First-principles data

| formula | symmetry | theory | result |
|---|---|---|---|
| Fe4Na3O8 | #12 | DFT-r2SCAN | volume of the conventional unit cell (Z = 2) 332.1 Å³ |
| Cu6La4MnS10 | #2 | rVV10 | volume of the conventional unit cell (21 atoms) 418.1 Å³ |
| Cs6O6U | #148 | r2SCAN+rVV10 | volume of the conventional unit cell (hexagonal axes, 39 atoms) 945.0 Å³; volume per atom 24.23 Å³ |
| La4Ni3 | I-43d | DFT-PBEsol | volume of the conventional unit cell 660.8 Å³; number of atoms in the cell 28; volume per atom 23.60 Å³ |
| Fe4Ni3Pt | #12 | EAM (force field) | volume of the conventional unit cell 183.7 Å³; number of formula units Z 2 |
| HfPt4Ta | #38 | DFT-r2SCAN | volume of the conventional unit cell 198.8 Å³; number of formula units Z 2 |
| Al6Au5Y3 | #59 | DFT-r2SCAN | volume of the conventional unit cell (Z = 2) 532.3 Å³; volume per atom 19.01 Å³ |
| Ge2Sc6Se3Si | #12 | DFT-HSE06 | volume of the conventional unit cell 498.3 Å³; number of formula units Z 2; volume per atom 20.76 Å³ |
| MgSc2Pd3 | P4/mmm | DFT-PBEsol | volume of the conventional unit cell 101.1 Å³; number of atoms in the cell 6 |
| ordered IrGa0.2Al0.8 | #123 | DFT-r2SCAN | volume of the conventional unit cell 134.9 Å³; number of atoms in the cell 10; volume per atom 13.49 Å³ |
| In2MgN4Sn | #25 | DFT-r2SCAN | volume of the conventional unit cell (Z = 1) 112.7 Å³ |
| AlAsIn2Sb2 | #156 | DFT-PBE | volume of the conventional unit cell (6 atoms) 190.8 Å³ |
| HgI6PdTl2 | #12 | SevenNet-l3i5 (machine-learned potential) | volume of the conventional unit cell 870.3 Å³; number of atoms in the cell 20 |
| Ba2O4Pd | #65 | DFT-r2SCAN | volume of the conventional unit cell (14 atoms) 272.0 Å³ |
| CNTiV | #160 | rev-vdW-DF2 | volume of the conventional unit cell (hexagonal axes) 110.9 Å³; number of atoms in the cell 12 |
| In3Mg | #69 | TM | volume of the conventional unit cell (16 atoms) 376.1 Å³ |